Si, doped with 10^19.5 cm⁻³ In and 10^20 cm⁻³ Sn, grown at 550 °C with 10^0 bar of hydrogen / VASP (PBEsol with hybrid band edges) (remark: in holes, at the solubility limit) / log10 of the doping limit per cubic centimeter: 13.38